Simulation summary

1. MnAu5 [Pmmn], spins ferromagnetic: DFT (LDA) net spin moment 0.71 Bohr magnetons per atom
2. tetragonal La2P [I4/mmm], -2.25% biaxial strain in the (001) plane: DFT (r2SCAN) DOS near E_F (about ±0.2 eV) 1.157 states/eV per atom, strain-induced change in total energy 11.52 meV/atom, average in-plane stress (tensile positive) -3.086 GPa